Task: estimate the r2SCAN+U result for F6 Tl2 W1 in P21/c.
Answer: opposite-spin valence band edge below the VBM 2.09 eV and opposite-spin conduction band edge above the CBM 0.72 eV

Task: estimate the r2SCAN result for Ti3Ru2Au in P4/mmm.
Answer: reflection dip wavelength λ_dip 510 nm and reflectivity at the bottom of the spectral dip 51 %

Q: What does r2SCAN+rVV10 give for C14H17NO5 in P21?
A: The electron density-of-states effective mass is 10 m_0, the effective density of states in the conduction band at 300 K is 8.3e+20 cm^-3, the energy separation between the two lowest conduction bands is 0.04 eV, the valence-band hole effective mass is 21 m_0, the m_h* (DOS) is 14 m_0 and the effective DOS N_v (T = 300 K) is 1.3e+21 cm^-3.

Q: What does r2SCAN give for Ca1 Mg1 Sn6 in P4/mmm (remark: metallic, and in good metals electrons carry most of the heat)?
A: The bulk/shear modulus ratio is 3.56, the longitudinal acoustic velocity is 3.32 km s⁻¹, the v_t is 1.50 km s⁻¹, the mean sound speed is 1.69 km s⁻¹, the Debye temp. is 170 K and the theoretical minimum κ_L is 0.40 W m⁻¹ K⁻¹.

Q: What does r2SCAN give for Ba2 Ni1 Zn6 in P-3m1?
A: The plasma frequency is 3.98 eV, the Fermi-surface rms average of v_F is 5.15 ×10⁵ m/s, the electrical resistivity times electron MFP is 17.1 ×10⁻¹⁶ Ω m², the minimum unscreened plasma frequency is 3.55 eV, the maximum plasma frequency is 4.71 eV and the resistivity–mean free path product along the best axis is 12.6 ×10⁻¹⁶ Ω m².

Q: What does r2SCAN+rVV10 give for Ni3 Ti5 in P4/mmm (remark: the magnetic order is undecided)?
A: The magnetic moment is 0.00 μB/atom.

Task: estimate the r2SCAN and r2SCAN+rVV10 result for defect chalcopyrite HgGa2Te4 in I-4 (remark: signs depend on the cell's orientation).
Answer: electronic part of the linear electro-optic coefficient r41 -5.55 pm/V, electronic part of the linear electro-optic coefficient r63 -5.43 pm/V, electronic part of the linear electro-optic coefficient r51 1.25 pm/V and electronic part of the linear electro-optic coefficient r13 1.22 pm/V

Q: What does r2SCAN+rVV10 with HSE06 band edges give for tungsten incorporated on the niobium sublattice (W_Nb) in K3 Nb1 Se4 in Pnma?
A: The ZPL energy for hole capture by the 0 charge state is 1.65 eV, the reorganisation energy λ for hole capture by a centre of charge 0 is 0.31 eV, the average phonon energy for hole capture in charge state 0 is 26 meV, the lower-bound Huang-Rhys factor for capture of a hole by the defect with charge 0 is 11.7, the classical hole capture barrier (q = 0) is 1.47 eV and the luminescence peak if a centre of charge 0 captures a hole radiatively is 1.34 eV.

Q: What does r2SCAN+U give for F6 In1 V1 in P-31c?
A: The convex hull distance ΔE_hull is 7 meV atom⁻¹ and the mass density is 4.42 g cm⁻³.

Q: What does r2SCAN give for Na1 O2 Pr1 in I41/amd?
A: The ε_s is 18.1.

Q: What does r2SCAN give for Ag3 Ba2 Ge1 in Pmm2?
A: The volume is 29.5 Å^3/atom.

Q: What does r2SCAN give for Au1 Ge1 Si2 Sr2 in Fmmm?
A: The elastic constant C44 is 36.6 GPa, the elastic constant C55 is 62.3 GPa and the elastic constant C66 is 35.0 GPa.

Task: estimate the r2SCAN result for La3BeVS7 in P63 (at 600 K).
Answer: lattice thermal conductivity along the a axis within a single 100 nm grain 0.66 W m⁻¹ K⁻¹, b-axis lattice thermal conductivity of a single 100 nm grain 0.66 W m⁻¹ K⁻¹ and intragranular κ_lat along the c axis (grain size 100 nm) 1.2 W m⁻¹ K⁻¹

Task: estimate the the study of a defect (r2SCAN, against HSE06's band edges, with one trapped carrier's self-interaction removed) result for copper incorporated on the aluminum sublattice (Cu_Al) in aluminum monoxycarbide in R-3m.
Answer: E_f(defect) at E_F = (E_V + E_C)/2 for the most favorable chemical potentials 1.49 eV

Task: estimate the r2SCAN+U result for Mn1 O3 Zr1 in R3c.
Answer: 1D u_rms(Mn) at 298 K 0.081 Å, 1D u_rms(Zr) at 298 K 0.062 Å and 1D u_rms(O) at 298 K 0.080 Å

Q: What does PBEsol+DMFT give for Mn1 Na2 Se4 Sn1 in I-4?
A: The maximum dynamically screened moment of a d shell in the paramagnetic state is 4.783 μB and the max. d-shell μ_inst is 4.806 μB.

Task: estimate the PBEsol+SOC result for Bi3 Sc4 Se1 in Cmmm.
Answer: transition temperature T_c calculated with μ* set to 0.10 0.00 K and transition temperature T_c calculated with μ* set to 0.16 0.00 K

Task: estimate the r2SCAN+D4 result for aluminum monobromide in Cmcm.
Answer: mass density 2.90 g cm⁻³ and formation energy ΔE_cp relative to the most competing phases 249 meV atom⁻¹

Q: What does r2SCAN+rVV10 give for tin sesquioxide in R-3?
A: The exfoliation energy (E_exf) is 15.1 meV/Å², the E_exf per atom is 37 meV atom⁻¹ and the ionisation energy of the monolayer is 5.90 eV.

Task: estimate the r2SCAN+SOC result for free carriers (electrons) in K2 O2 Sn1 in P212121.
Answer: thermopower S with 1e+18 carriers/cm³ at 900 K -746 μV K⁻¹, thermopower S with 1e+19 carriers/cm³ at 900 K -548 μV K⁻¹, thermopower S with 1e+20 carriers/cm³ at 900 K -351 μV K⁻¹ and thermopower S with 1e+21 carriers/cm³ at 900 K -157 μV K⁻¹

Q: What does r2SCAN+rVV10 give for a Pd (110)/In2Ge2O7 (110) junction (remark: this method failed a lab check: work of separation)?
A: The ideal work of separation (W_sep) is 1.59 J/m2.

Q: What does r2SCAN give for Ni1 Pd1 Sc2 in P4/mmm?
A: The elastic constant C11 is 172 GPa, the elastic constant C12 is 88.3 GPa, the elastic constant C13 is 94.3 GPa, the elastic constant C33 is 171 GPa, the elastic constant C44 is 46.5 GPa and the elastic constant C66 is 47.6 GPa.

Task: estimate the r2SCAN+rVV10 shifted to the HSE06 gap result for C14H12N2O6 in P21/c.
Answer: long-wavelength refractive index 1.85, high-frequency dielectric constant ε_∞ 3.42, refractive index at 589 nm 1.94, long-wavelength birefringence 0.462, Δn at 589 nm 0.616 and constringence 10

Q: What does HSE06 give for Cu1 Ge1 Se3 Y1 in Cmcm?
A: The calculated band gap is 0.93 eV.